DFT results

crystal & functional & remark & valence offset (film less substrate) [eV] & conduction offset (film less substrate) [eV] \\
\hline
copper(I) bromide (100)/zinc silicon arsenide (100) interface, fit 3 & r²SCAN+rVV10 with HSE06 band edges & not checked against measurements & -0.16 & 0.33 \\
copper gallium telluride (103)/copper indium telluride (103) interface, fit 2 & r²SCAN+rVV10 & not checked against measurements & 0.06 & 0.38 \\
hexagonal molybdenum disulfide (0001)/Ge2As2Te5 (0001) interface & r²SCAN+rVV10 with HSE06 band edges & - & -0.72 & 0.28 \\
TcP3 (100)/bismuth tantalate (110) interface & r²SCAN+rVV10 with HSE06 band edges & - & 2.19 & -1.08 \\